TlBa2RuO6 (C2/m)
functional: r2SCAN
Tl-site Vzz: -2.10 ×10²¹ V/m²
Tl-site field-gradient asymmetry parameter: 0.85
Ba-site Vzz: -2.78 ×10²¹ V/m²
Ba-site field-gradient asymmetry parameter: 0.72
size of the Ba NMR quadrupolar coupling CQ: 15.8 MHz
highest zero-field quadrupole resonance frequency of the Ba nuclei: 8.57 MHz

triclinic Ni8GeSi7(011) (P-1, #2), spin-restricted
functional: r2SCAN
surface energy per unit area: 1.85 J m-2

C-type Gd2O3(110)/chalcopyrite CuBS2(101) stack
functional: r2SCAN+rVV10 with HSE06 band edges
remark: 4f levels left out
ΔEv (Gd2O3 relative to CuBS2): -1.72 eV
ΔEc (Gd2O3 relative to CuBS2): 0.932 eV

tetragonal calcium yttrium rhodium germanide CaYRh4Ge4 (P4/mmm, #123)
functional: r2SCAN
calculated electronic band gap: 0.00 eV

orthorhombic Hg2Pb2S3Te (Amm2, #38)
functional: AM05
volume: 30.1 Å³ per atom

tetragonal intermetallic La2Cu4GaSn3 (P-4m2, #115)
functional: r2SCAN
volume-normalised absorption cross-section of a small spherical particle in water over 400–700 nm: 17 μm²/μm³
volume-normalised absorption cross-section of a small spherical particle in water over 700–1350 nm: 7.5 μm²/μm³

hexagonal KGe3SbO9 (P-6c2, #188)
functional: r2SCAN
K-site Vzz: 2.05 ×10²¹ V/m²
K-site field-gradient asymmetry parameter: 0.00
size of the K NMR quadrupolar coupling CQ: 2.99 MHz
highest zero-field quadrupole resonance frequency of the K nuclei: 1.50 MHz
Ge-site Vzz: 5.11 ×10²¹ V/m²
Ge-site field-gradient asymmetry parameter: 0.21

triclinic Mn2Li2OF6 (P-1, #2)
functional: r2SCAN+U
mn* at 10° to the bc-plane normal: 19 m_0
effective electron mass at 15° to the [01−1] direction: 48 m_0

monoclinic La2PN (P2/c, #13)
functional: r2SCAN
N a-axis RMS displacement at 298 K: 0.109 Å
root mean square displacement (RMSD) of N along the crystallographic b axis at 298 K: 0.111 Å
u_rms of N along c at 298 K: 0.096 Å

Ag3NbS4 (P-43m), Zn substituting for Ag, 1 in 12
functional: HSE06
ΔE_sub: 0.07 eV

orthorhombic scandium indium nitride ScIn2N3 (Cmc21, #36)
functional: PET-OMAD-S+D3(BJ) (machine-learned potential)
lowest zone-center optical phonon frequency (negative if imaginary): 64.68 cm^-1
average lattice thermal conductivity at 300 K: 37.77 W/(m K)
κl,avg (300 K, no isotope scattering): 37.93 W/(m K)

triclinic C14H14F6N2O6S2 (P-1, #2)
functional: r2SCAN+rVV10
average Bader volume per C atom: 8.9 Å³
average Bader volume per H atom: 5.4 Å³
average Bader volume per O atom: 18.0 Å³
average Bader volume per N atom: 12.7 Å³
average Bader volume per S atom: 4.8 Å³
average Bader volume per F atom: 15.2 Å³